{"formula": "rhombohedral ZrCl2(0001)/rhombohedral YOF(0001) heterojunction", "xc": "r2SCAN+rVV10 with HSE06 band edges", "valence offset (film less substrate) [eV]": 3.35, "conduction offset (film less substrate) [eV]": -1.94}